crystal  symmetry  system  functional  net magnetic moment [μB per atom]
copper metavanadate  P1̄, triclinic  -0.5% [001] uniaxial strain  r2SCAN+rVV10  0.1
Ba₂LaPuO₆  P2₁/c, monoclinic  -  r2SCAN+U  0.0